DFT results

Crystal	Space group	Functional	Calculated bandgap [eV]
Rh3IrCu	P-1	DFT-r2SCAN	0.0